DFT results

crystal & symmetry & case & method & remark & result \\
\hline
Sr$_2$Pt$_5$Ge$_4$ & Fmmm & - & DFT-r2SCAN & - & ħω_p (intraband, unscreened) 3.80 eV; lowest principal unscreened plasma frequency 2.63 eV; energy of the lowest plasmon mode 14.19 eV; localised surface plasmon Q factor (−ε$_1$/ε$_2$) for 633 nm light 0.20; absorptance averaged over the solar spectrum in the opaque limit 45 %; VLT (10 nm film) 36 % \\
K2LaIO6 & Fm-3m & - & DFT-r2SCAN & - & cell volume per atom 15.3 A^3/atom \\
BaHfBr$_6$ & C2/m & - & r2SCAN + spin-orbit coupling & - & magnitude of the valence-band spin splitting 0.00 meV; valence-band spin-splitting strength α$_v$ 0.00 eV Å; conduction band spin-splitting energy 0.00 meV; coefficient α of the linear-in-k spin splitting in the conduction band 0.00 eV Å \\
LaCu3Co4O12 & Im-3 & - & r2SCAN+U & - & net spin moment 0.00 μB/atom \\
Li2HfCl6 & R-3 & -1% uniaxial strain along [11-20] & HSE06+D3 & - & lowest optical-branch frequency at the BZ center (negative for an imaginary mode) 86.80 1/cm \\
Na11Zn2O8 & Pmm2 & - & DFT-r2SCAN & - & net spin moment 0.05 μB/atom \\
Ag$_2$CdO$_4$ & I4$_1$/a & missing Ag atom (V$_{Ag}$) & r2SCAN with HSE06 band edges & - & photoluminescence linewidth at 300 K for recombination of a valence-band hole with the defect in charge state +1 0.49 eV \\
ZnUF$_6$ & C2/m & - & r2SCAN+U & - & μ$_{0M}$ 0.17 T \\
YMgNpO$_6$ & P$\bar{3}$1c & - & r2SCAN shifted to the HSE06 gap & - & n$_∞$ 2.10; clamped-ion dielectric permittivity ε(∞) 4.42; n(589 nm) 2.18; static electronic birefringence 0.079; refractive-index anisotropy at 589 nm 0.087; Abbe number 17 \\
Hg2SnSiAs4 & I-4 & - & r2SCAN + spin-orbit coupling & The undoped crystal's own electrons and holes change the coefficient by 10 μV/K or more up to 10¹⁹ per cm³ at 300 K, up to 10²⁰ at 600 K and up to 10²⁰ at 900 K, and the second set's often at heavier doping and lower temperature too. Those values, of which some even have their sign reversed, hang on the gap, and on giving electrons and holes the same relaxation time. r2SCAN usually makes a gap too narrow & intrinsic a-axis thermopower at 300 K -56 uV/K; intrinsic a-axis thermopower at 600 K -47 uV/K; intrinsic a-axis thermopower at 900 K -43 uV/K; thermopower S (undoped, c direction, 300 K) -58 uV/K; thermopower S (undoped, c direction, 600 K) -37 uV/K; thermopower S (undoped, c direction, 900 K) -27 uV/K \\
Mg17GaAl11 & Cm & (11-1) surface, ending in half a plane of Mg over 2 Mg, 2 Al, Mg, 2 Mg, Mg and 3 Al & DFT-r2SCAN & - & workfunction 3.63 eV \\
rutile MgF$_2$ & P4$_2$/mnm & neutral missing F atom (V$_{F}$), F-rich & DFT-r2SCAN & - & defect formation energy 7.30 eV \\